DFT results

Formula & Space group & Case & Functional & Remark & Surface energy γ [J m⁻²] \\
\hline
hessite (silver telluride) & - & (010) surface, 8.8 Å thick film & MACE-MPA-0 (machine-learned potential) & - & 0.17 \\
Cs2Pt3Tl5 (0001) & P6/mmm, No. 191 & - & r²SCAN & - & 0.02 \\
hexagonal tungsten trioxide (11-20) & P6/mmm, No. 191 & 8.7 Å thick film & GGA-PBEsol & doubtful: it includes the strain energy of another functional's geometry & 1.33 \\
Nb5Ga4 (10-10) & P6_3/mcm, No. 193 & a different cut & r²SCAN & - & 2.22 \\
ordered PtGe0.5Si0.5 (010) & P2_1/m, No. 11 & 3.7 Å thick film & GGA-PBE & - & 0.87 \\
La2CuGaSi (011) & Imm2, No. 44 & - & r²SCAN & - & 0.88 \\
RaNiSi (100) & Cmce, No. 64 & NSP calculation & r²SCAN & - & 0.44 \\
KLaHf2O6 & I-42m & (100) surface, 8.5 Å film & r²SCAN & - & 1.30 \\
Ni3GeSi2 & Pmmn & (001) surface, 9.5 Å film & MACE-MPA-0 (machine-learned potential) & - & 1.64 \\
CoSbSe (100) & P2_1/c, No. 14 & NSP calculation & r2SCAN+rVV10 & - & 0.78 \\
BiTh2N2 (101) & I4/mmm, No. 139 & - & r²SCAN & - & 0.93 \\
PrRh2Si2 (103) & I4/mmm, No. 139 & - & r²SCAN & - & 1.54 \\
ScCuCd (30-32) & P-62m, No. 189 & - & GGA-PBEsol & - & 1.35 \\
Ac2MgSiAs (111) & P4/nmm, No. 129 & - & r²SCAN & - & 0.67 \\
hexagonal indium nitride (11-20) & - & - & r2SCAN+rVV10 & - & 1.72 \\
TaSiC2 (11-20) & P3m1, No. 156 & 6.4 Å thick film & GGA-PBE & - & 1.84 \\